DFT results

Task: estimate the r²SCAN result for NaBeP [P4/nmm].
Answer: unit cell volume 94.26 Å³ and number of atoms in the cell 6

Task: estimate the r²SCAN result for β-GeS$_{2}$ [P2$_{1}$/c].
Answer: conventional cell volume (48 atoms) 1341 Å³

Q: What does AM05 give for CsVCl6 [F-43m]?
A: The unit-cell volume is 1159 Å³, the number of atoms in the cell is 32 and the volume per atom is 36.23 Å³.

Q: What does PET-OMat-S (machine-learned potential) give for Na$_{2}$SO$_{4}$-V?
A: The volume of the unit cell (56 atoms) is 735.3 Å³.

Q: What does r²SCAN give for RbLiCdO$_{2}$ [C2/m]?
A: The unit cell volume is 313.8 Å³, the number of formula units Z is 4 and the volume per atom is 15.69 Å³.

Q: What does r²SCAN give for KGdSe$_{2}$ [R-3m]?
A: The cell volume V (hexagonal axes) is 356.0 Å³ and the number of atoms in the cell is 12.

Q: What does BEEF-vdW give for Zr4C2NO [Cmmm]?
A: The unit cell volume (Z = 2) is 202.7 Å³.

Q: What does SCAN+rVV10 give for KNaCdSnS4 [I-4]?
A: The cell volume V is 414.7 Å³, the number of formula units Z is 2 and the volume per atom is 25.92 Å³.

Q: What does r²SCAN give for NaSbBr$_{2}$F$_{2}$ [P-1]?
A: The unit cell volume is 301.3 Å³ and the number of formula units Z is 2.

Q: What does r²SCAN+SOC give for MoW$_{2}$H$_{3}$ [Cmcm]?
A: The cell volume V is 210.0 Å³ and the number of formula units Z is 4.

Task: estimate the PBEsol result for CrMo2SiN2 [P4mm].
Answer: unit-cell volume 64.53 Å³ and number of atoms in the cell 6

Task: estimate the r²SCAN result for TlFe(SeO$_{4}$)$_{2}$ [P321].
Answer: unit cell volume 189.2 Å³, number of formula units Z 1 and volume per atom 15.77 Å³

Q: What does revPBE give for NiV2S4 [C2/m]?
A: The unit cell volume (Z = 2) is 214.9 Å³ and the volume per atom is 15.35 Å³.

Q: What does PBEsol give for Zr2Sn [I4/mcm]?
A: The unit cell volume is 266.3 Å³ and the number of atoms in the cell is 12.

Q: What does r²SCAN give for full-Heusler Ni$_{2}$NbGa?
A: The unit-cell volume (Z = 4) is 209.4 Å³.

Q: What does SevenNet-l3i5 (machine-learned potential) give for ScTaO$_{4}$ [Cmmm]?
A: The unit cell volume (Z = 2) is 146.4 Å³.

Task: estimate the SevenNet-l3i5 (machine-learned potential) result for Zr$_{2}$SiGe [P2$_{1}$/m].
Answer: unit cell volume (8 atoms) 147.3 Å³

Task: estimate the r²SCAN+rVV10 result for Na$_{3}$Al$_{2}$Sn$_{2}$Bi [Cmcm].
Answer: volume of the unit cell 852.2 Å³ and number of formula units Z 4

Task: estimate the MACE-MPA-0 (machine-learned potential) result for K$_{3}$RbSeTe$_{4}$ [Ima2].
Answer: volume of the unit cell (36 atoms) 1633 Å³

Task: estimate the r²SCAN+rVV10 result for PbC$_{4}$F$_{2}$ [P-1].
Answer: unit cell volume (Z = 3) 260.6 Å³

Task: estimate the r²SCAN+rVV10 result for HgGe$_{2}$Bi$_{2}$ [P-3m1].
Answer: cell volume (80 atoms) 2278 Å³

Q: What does revTPSS give for WMoPt$_{2}$ [Pmmm]?
A: The cell volume (4 atoms) is 59.93 Å³ and the volume per atom is 14.98 Å³.

Task: estimate the PBEsol result for TiRu2Si [Fm-3m].
Answer: unit cell volume (16 atoms) 209.1 Å³ and volume per atom 13.07 Å³

Q: What does r²SCAN give for CaCu$_{2}$Zn$_{9}$ [I4$_{1}$/amd]?
A: The cell volume V is 721.9 Å³, the number of formula units Z is 4 and the volume per atom is 15.04 Å³.